DFT (HSE06) predicts that Li8MnO6 (R-3) has a HSE06 band gap before the G0W0 quasiparticle correction of 3.87 eV.
DFT (HSE06) predicts that MnPoO$_3$ (Pnma) (start: HSE06) has a HSE06 band gap before the G0W0 quasiparticle correction of 3.27 eV.